With r²SCAN, we obtain for Ba2BiGaO6 (Fm-3m) a unit cell volume (Z = 4) of 556.4 Å³ and a volume per atom of 13.91 Å³. With r²SCAN, we obtain for Ga2GeSe (I-42d) a unit cell volume (Z = 4) of 380.1 Å³. With PBEsol, we obtain for In3AsSb2 (Imm2) a unit cell volume (Z = 2) of 389.0 Å³. Calculations on Na2InAlSe3S (P1) with PBEsol yield a unit cell volume of 214.3 Å³ and a number of formula units Z of 1. With PW91, we obtain for rock-salt zirconium monoboride (Fm-3m) a unit cell volume of 117.6 Å³ and a number of formula units Z of 4. Calculations on In2Ga2Al2SbAs5 (P1) with r²SCAN yield a unit cell volume of 306.5 Å³, a number of atoms in the cell of 12 and a volume per atom of 25.54 Å³. Calculations on GeS2F12 (Pnnm) with r2SCAN+rVV10 yield a unit cell volume of 416.7 Å³ and a number of formula units Z of 2. With r2SCAN+rVV10, we obtain for Pb2SnI2Cl4 (R-3m) a unit cell volume (hexagonal axes, 27 atoms) of 887.5 Å³. Calculations on MgZnBr4 (Cmmm) with PBE+D3 yield a unit cell volume of 320.5 Å³ and a number of formula units Z of 2. With EAM (force field), we obtain for TaCoNi2 (P4/mmm) a unit cell volume (Z = 1) of 48.08 Å³. With HSE06, we obtain for uranium monobismuthide (Pm-3m) a unit cell volume (2 atoms) of 57.44 Å³ and a volume per atom of 28.72 Å³. With r²SCAN, we obtain for CrPt4Au3 (I4/mmm) a unit cell volume of 255.1 Å³ and a number of atoms in the cell of 16. With PBE+D3(BJ), we obtain for Cu2NF (P-4m2) a unit cell volume of 47.02 Å³ and a number of formula units Z of 1. With r²SCAN, we obtain for Ga9ON7 (P3m1) a unit cell volume (17 atoms) of 206.7 Å³. Calculations on CsKCa2F6 (R32) with r2SCAN0 yield a unit cell volume (hexagonal axes) of 525.9 Å³, a number of atoms in the cell of 30 and a volume per atom of 17.53 Å³. Calculations on MoS2 (P42/nmc) with rev-vdW-DF2 yield a unit cell volume of 139.7 Å³, a number of formula units Z of 2 and a volume per atom of 23.29 Å³. With optB88-vdW, we obtain for InBN2 (Cmm2) a unit cell volume of 115.6 Å³ and a number of atoms in the cell of 8. With r²SCAN, we obtain for TcP3 (P21/m) a unit cell volume (8 atoms) of 119.3 Å³. Calculations on In4AlP3Sb2 (Imm2) with PET-MAD-S 1.6 (machine-learned potential) yield a unit cell volume of 560.2 Å³, a number of formula units Z of 2 and a volume per atom of 28.01 Å³. Calculations on Ag2MgGeO4 (I-4) with r²SCAN yield a unit cell volume (16 atoms) of 219.7 Å³. Calculations on ZrTiNb8 (P4/mmm) with r²SCAN yield a unit cell volume of 183.9 Å³ and a number of atoms in the cell of 10. With r²SCAN, we obtain for Sc4CS3 (I4/mmm) a unit cell volume (16 atoms) of 266.4 Å³. Calculations on Cd5STe4 (R3m) with PBE yield a unit cell volume (hexagonal axes, 30 atoms) of 1028 Å³. Calculations on SrScAgSSe2 (Cmcm) with PET-OMat-S (machine-learned potential) yield a unit cell volume (24 atoms) of 559.9 Å³ and a volume per atom of 23.33 Å³.